Computed values

When Mo<sub>2</sub>SiGe<sub>3</sub> (Amm2) is calculated with r2SCAN, the unit cell volume is 175.4 Å³ and the number of formula units Z is 2. We ran PBE on CsCl-type PtZr and found that its unit cell volume is 37.74 Å³, its number of formula units Z is 1 and its volume per atom is 18.87 Å³. We ran PBEsol on Sr<sub>3</sub>BaSi<sub>8</sub> (R32) and found that its unit cell volume (hexagonal axes) is 838.0 Å³ and its number of atoms in the cell is 36. When ZnCu<sub>4</sub>Pt<sub>3</sub> (Pmmm) is calculated with r2SCAN, the unit cell volume (Z = 1) is 105.4 Å³. We ran HSE06+D3(BJ) on PoCl (C2/m) and found that its unit cell volume is 466.0 Å³ and its number of atoms in the cell is 16. We ran LDA on Sn<sub>2</sub>Co<sub>2</sub>Au (Pmma) (remark: doubtful) and found that its unit cell volume (Z = 2) is 157.6 Å³. We ran r2SCAN on Mg2CuAl (P4mm) and found that its unit cell volume (Z = 1) is 69.28 Å³ and its volume per atom is 17.32 Å³. We ran HSE06 on NbScS<sub>4</sub> (P2/c) and found that its unit cell volume (Z = 2) is 242.4 Å³ and its volume per atom is 20.20 Å³. When ThOF (F-43m) is calculated with r²SCAN+rVV10, the unit cell volume is 182.5 Å³ and the number of formula units Z is 4. We ran rVV10 on Hf<sub>2</sub>S<sub>4</sub>BrCl<sub>3</sub> (P1) and found that its unit cell volume is 243.0 Å³ and its number of formula units Z is 1. When Al<sub>2</sub>Ga<sub>5</sub>In<sub>3</sub>As<sub>2</sub>Sb<sub>8</sub> (Pm) is calculated with N12, the unit cell volume is 583.7 Å³ and the number of atoms in the cell is 20. We ran r2SCAN on Cu<sub>2</sub>SrO<sub>2</sub> (I4<sub>1</sub>/amd) and found that its unit cell volume is 292.0 Å³, its number of atoms in the cell is 20 and its volume per atom is 14.60 Å³.